Calculated properties

crystal  symmetry  theory  result
La$_{2}$Ag$_{4}$In$_{5}$  No. 71  r²SCAN  modulus of elasticity in shear 24.0 GPa; Young modulus 64.0 GPa; lateral contraction ratio ν 0.33; crystal density 8.07 g/cm³; bulk modulus under hydrostatic loading 61.1 GPa; universal anisotropic index 1.4
AuRhSe$_{2}$  No. 166  r²SCAN  modulus of elasticity in shear 27.2 GPa; Young modulus 74.6 GPa; lateral contraction ratio ν 0.37; crystal density 8.65 g/cm³; bulk modulus under hydrostatic loading 86.3 GPa; universal anisotropic index 2.8
Rb2CoF6  Fm-3m  r²SCAN+U  modulus of elasticity in shear 9.5 GPa; Young modulus 25.0 GPa; lateral contraction ratio ν 0.31; crystal density 3.82 g/cm³; bulk modulus under hydrostatic loading 21.8 GPa; universal anisotropic index 0.09
Sc$_{2}$Mg$_{5}$Zr  No. 38  r²SCAN  modulus of elasticity in shear 31.8 GPa; Young modulus 79.6 GPa; lateral contraction ratio ν 0.25; crystal density 2.78 g/cm³; bulk modulus under hydrostatic loading 53.0 GPa; universal anisotropic index 4.3
SrMnSn  No. 129  r²SCAN  modulus of elasticity in shear 30.3 GPa; Young modulus 73.5 GPa; lateral contraction ratio ν 0.21; crystal density 5.15 g/cm³; bulk modulus under hydrostatic loading 42.4 GPa; universal anisotropic index 0.29
Ag$_{2}$AsS$_{3}$  No. 44  r²SCAN  modulus of elasticity in shear 12.0 GPa; Young modulus 33.4 GPa; lateral contraction ratio ν 0.39; crystal density 4.73 g/cm³; bulk modulus under hydrostatic loading 47.7 GPa; universal anisotropic index 2.7
La$_{2}$Y$_{2}$Sn$_{2}$O  No. 139  r²SCAN  modulus of elasticity in shear 40.6 GPa; Young modulus 102 GPa; lateral contraction ratio ν 0.26; crystal density 6.20 g/cm³; bulk modulus under hydrostatic loading 69.3 GPa; universal anisotropic index 0.44
NaBeSb  No. 194  r²SCAN  modulus of elasticity in shear 27 GPa; Young modulus 65 GPa